{"formula": "tetragonal MnNi7", "sg": "P4/mmm", "xc": "DFT-r2SCAN", "unit cell volume [Å³]": 86.88, "number of formula units Z": 1, "volume per atom [Å³]": 10.86}